DFT results

HSE predicts that Co4AgNi [No. 187] has a unit-cell volume (6 atoms) of 79.64 Å³. r²SCAN predicts that Sc6Pt5Al [No. 10] has a unit-cell volume (12 atoms) of 216.5 Å³ and a volume per atom of 18.04 Å³. r²SCAN gives Co5Al4Si [No. 123] a unit-cell volume (10 atoms) of 111.0 Å³ and a volume per atom of 11.10 Å³. r²SCAN gives Ba6SSe3Te2 [No. 12] a unit-cell volume of 924.5 Å³ and a number of formula units Z of 2.